{"compound": "TlRaLaF6", "space_group": "I4mm", "method": "HSE06", "theoretical least direct gap [eV]": 5.53}
{"compound": "Cu2GaInO4", "space_group": "P-3m1", "method": "HSE06+D3(BJ)-ATM", "theoretical smallest direct gap [eV]": 2.984}